Computed values

| formula | space group | method | result |
|---|---|---|---|
| Hf<sub>3</sub>Si<sub>2</sub> | P4/mbm | PET-OMat (a learned potential that was trained on PBE), at its own relaxed structure and not DFT's | volume of the unit cell 181.0 Å³; number of formula units Z 2 |
| rhombohedral LaCuO<sub>3</sub> | - | PBEsol | volume of the unit cell (hexagonal axes, Z = 6) 339.0 Å³; volume per atom 11.30 Å³ |
| HfCoAl5 | P4/mmm | r2SCAN | volume of the unit cell 110.3 Å³; number of formula units Z 1 |
| AlTaNbMo<sub>3</sub> | Cmm2 | LDA | volume of the unit cell (Z = 2) 187.8 Å³; volume per atom 15.65 Å³ |
| Sc<sub>2</sub>PtSb | Amm2 | r2SCAN | volume of the unit cell (Z = 2) 170.0 Å³; volume per atom 21.25 Å³ |
| C<sub>6</sub>H<sub>4</sub>Ag<sub>2</sub>N<sub>2</sub>O<sub>5</sub> | P2<sub>1</sub>/c | r2SCAN+rVV10 | volume of the unit cell (Z = 4) 768.4 Å³ |
| Hf<sub>3</sub>ZrC | Pm-3m | HSE06 | volume of the unit cell (Z = 1) 95.90 Å³; volume per atom 19.18 Å³ |
| SnPbGe<sub>3</sub>SiN<sub>8</sub> | Pm | optB88-vdW | volume of the unit cell 193.4 Å³; number of atoms in the cell 14 |
| In3GaAl2Sb6 | P-4m2 | PBEsol | volume of the unit cell (12 atoms) 379.8 Å³ |
| NiAs-type magnesium telluride | - | r2SCAN+rVV10 | volume of the unit cell 104.1 Å³; number of formula units Z 2 |
| CuBe | Pm-3m | r2SCAN+rVV10 | volume of the unit cell (2 atoms) 18.96 Å³ |
| LiMnFe2S4 | I-42m | r2SCAN | volume of the unit cell (16 atoms) 317.4 Å³ |
| CuCd2F5 | Cmcm | r2SCAN0 | volume of the unit cell 489.6 Å³; number of formula units Z 4; volume per atom 15.30 Å³ |
| Ag<sub>2</sub>Cu<sub>7</sub> | Immm | PBEsol | volume of the unit cell 226.7 Å³; number of formula units Z 2 |
| Ru<sub>3</sub>Ga | Fm-3m | r2SCAN | volume of the unit cell (16 atoms) 224.6 Å³ |
| CuAu-I GaAlAs<sub>2</sub> | - | GFN1-xTB (tight binding) | volume of the unit cell 91.24 Å³; number of formula units Z 1 |